Simulation summary

compound & space group & method & energy above the convex hull [meV per atom] & cohesive energy per atom [eV atom⁻¹] & mass density [g/cc] \\
\hline
C$_{17}$H$_{17}$ClN$_2$O & P$\bar{1}$ & r²SCAN+rVV10 & 184 & 4.97 & 1.39 \\
NiGe$_{64}$ & R$\bar{3}$m & DFT (r2SCAN) & 29 & 3.87 & 5.32 \\